DFT results

## Mg14CdZnO16 [Pmmm], at 300 K
r2SCAN results
frequency ω at which the normalized cumulative κ_L of 100 nm grains reaches 50%: 156 cm⁻¹
frequency ω at which the normalized cumulative κ_L of 100 nm grains reaches 90%: 354 cm⁻¹

## hexagonal Co6MgSbAs3 [P-6m2, #187]
r2SCAN results
bandgap calculated with spin–orbit coupling (SOC): 0.00 eV

## alpha-Al2O3 [R-3c, #167], germanium–carbon complex (GeAl–CAl)
HSE06 results
remark: C_Al–Ge_Al(-2) has rearranged away from the named sites; the host may rearrange around C_Al–Ge_Al(-2)
metastable (−2/−1) level relative to the valence band maximum: 5.19 eV
metastable (−2/−1) level's depth below the conduction band minimum: 2.91 eV

## tetragonal Ag2YLa2 [P4/mbm, #127]
r2SCAN results
elastic stiffness constant C11: 62.0 GPa
elastic stiffness constant C12: 53.1 GPa
elastic stiffness constant C13: 40.1 GPa
elastic stiffness constant C33: 70.2 GPa
elastic stiffness constant C44: 17.8 GPa
elastic stiffness constant C66: 13.6 GPa

## MnRuBr6 [C2/m], on the lattice of CuRuBr6
PBEsol+DMFT results
largest long-lived d-shell local moment in the paramagnetic state: 4.808 μB
instantaneous d-shell moment (maximum over sites): 4.827 μB

## rhombohedral Ga30CdP30S [R3, #146], non-spin-polarized
r²SCANh results
mean atomic volume: 20 A^3/atom

## CrIr2Ag [P4/mmm]
r2SCAN results
net magnetic moment μ: 0.2 μB/atom

## tetragonal Al3Rh4Mn [I4/mmm, #139]
r2SCAN results
shear modulus μ: 114 GPa
Young's modulus: 289 GPa
Poisson ratio (ν): 0.27
ρ_calc: 8.48 g/cm3
bulk modulus: 206 GPa
universal elastic anisotropy index: 0.03

## monoclinic Cu4U3Ge4 [C2/m, #12]
r2SCAN results
electronic DOS in a window of about ±0.4 eV centered on the Fermi energy: 0.743 states/eV per atom
degree of spin polarisation around E_F: 73.53 %
maximum atom-resolved spin moment: 2.402 μB

## monoclinic HfY2O5 [P21/c, #14]
r2SCAN results
Hf–O nearest-neighbor distance: 1.97 Å
Y–O nearest-neighbor distance: 2.25 Å

## La2Mg6Ga3 [P-62m]
r2SCAN results
unscreened free-electron (Drude) plasma energy: 2.98 eV
minimum unscreened ħω_p over polarizations: 2.67 eV
lowest plasmon energy: 11.92 eV
LSPR quality factor −ε′/ε″ (λ = 633 nm): 0.24
fraction of incident sunlight absorbed by an opaque specimen: 40 %
daylight transmission at 10 nm thickness: 23 %

## tetragonal TeO2Br2 [P4/mmm, #123]
HSE06+D3(BJ) results
computed VBM–CBM gap: 0.0 eV

## LaP5 [P21/m], (010) surface, ending in 2 P over P, from the bulk band edges
r2SCAN results
surface IP: 4.9 eV

## orthorhombic InLaSrO4 [Pca21, #29], vacancy on the indium sublattice (VIn), growth conditions most conducive to defect formation
r²SCAN with HSE06 band edges results
remark: further charges may be stable
formation energy (E_F = E_g/2): 1.80 eV

## MgIr2Sn2 [Pmmn]
SevenNet-l3i5 (machine-learned potential) results
lowest Γ-point phonon frequency excluding acoustic modes (imaginary reported as negative): 50.23 cm⁻¹

## orthorhombic VMgAgO4 [Pnma, #62], strontium-for-silver substitution (Sr_{Ag})
r²SCAN with HSE06 band edges results
remark: further charges may be stable
unpaired-electron count n_unp at a net charge of +1: 0.00
unpaired-electron count n_unp at a net charge of 0: 1

## Ge3O4 [P42/mbc], self-trapped hole
r2SCAN results
E_ST: 0.22 eV
level energy relative to the VBM (E − E_VBM): 1.01 eV
strain energy of the distorted lattice: 0.79 eV

## monoclinic FeMn [Cm, #8]
r2SCAN results
formation enthalpy: 0.1 eV atom⁻¹

## orthorhombic PdNbTa6 [Cmmm, #65]
r2SCAN results
mean Ta Bader volume: 17.3 Å^3
mean Nb Bader volume: 16.5 Å^3
mean Pd Bader volume: 19.8 Å^3

## cubic ordered GaAs0.875P0.125 [F-43m, #216]
r2SCAN results
specific heat c at T = 300 K: 0.333 J g⁻¹ K⁻¹

## hexagonal AlPt2La [P63/mmc, #194]
r2SCAN results
absorptive part of the interband relative permittivity at 0.5 eV: 66
absorptive part of the interband relative permittivity at 0.75 eV: 43
absorptive part of the interband relative permittivity at 1 eV: 34
absorptive part of the interband relative permittivity at 1.25 eV: 24
absorptive part of the interband relative permittivity at 1.5 eV: 17
absorptive part of the interband relative permittivity at 2 eV: 10

## WMoRu3Ir3 [Amm2]
LDA results
mean atomic volume: 14 A^3/atom

## amorphous antimony-tellurium-selenium (60 at.% Sb, 10 at.% Te and 30 at.% Se)
r²SCAN+rVV10 results
remark: a learned potential made the glass; its conductivities tend to be high
Cahill–Pohl κ_min at 300 K: 0.29 W/(m·K)
high-T Cahill-Watson-Pohl minimum thermal conductivity: 0.29 W/(m·K)
speed of sound (longitudinal): 2.47 km/s
shear-wave velocity V_S: 1.36 km/s

## K3Ga2Sb2 [Immm]
r²SCAN+rVV10 results
free-carrier plasma frequency: 1.60 eV
RMS Fermi velocity: 3.61 ×10⁵ m/s
ρ_0λ product: 73.1 ×10⁻¹⁶ Ω m²
smallest intraband plasma frequency: 0.39 eV
max. plasma freq.: 2.07 eV
product of resistivity and electron mean free path along the most favourable axis: 46.8 ×10⁻¹⁶ Ω m²

## monoclinic MnPO4F [P21/c, #14]
HSE06 results
computed VBM–CBM gap: 2.4 eV

## monoclinic PdLaCaGe2 [C2/m, #12]
r2SCAN results
L* value: 71
a*: 2
b* coordinate in CIELAB colour space: 1
CIELAB chroma C*: 2

## orthorhombic GeO2 [Ama2, #40]
r2SCAN results
computed smallest valence-to-conduction band gap at the same k-point: 4.472 eV
experiment: GeO2 (rutile, P42/mnm): optical gap 5.35 eV (direct-allowed transition)

## tetragonal Ga4CuIr3La2 [P-4m2, #115]
r2SCAN results
N(E_F) including spin-orbit coupling: 0.66 per eV per atom

## CIPS (InCuP2S6) [Cc, #9], hole carriers
r²SCAN+SOC results
max. power factor/τ (T = 300 K): 22 ×10¹⁰ W/(m K² s)
max. power factor/τ (T = 600 K): 39 ×10¹⁰ W/(m K² s)
max. power factor/τ (T = 900 K): 42 ×10¹⁰ W/(m K² s)

## tetragonal ZnNi9Sb2 [P4/mmm, #123]
r2SCAN results
shear modulus μ: 85.0 GPa
Young's modulus: 222 GPa
Poisson ratio (ν): 0.30
ρ_calc: 9.62 g/cm3
bulk modulus: 188 GPa
universal elastic anisotropy index: 0.33

## orthorhombic In5ZnCa6 [Cmmm, #65]
r2SCAN results
elastic stiffness constant C44: 39.6 GPa
elastic stiffness constant C55: 39.8 GPa
elastic stiffness constant C66: 9.0 GPa

## Nb5Sn2Te2 [C2/m]
r²SCAN+rVV10 results
net magnetic moment μ: 0.0 μB/atom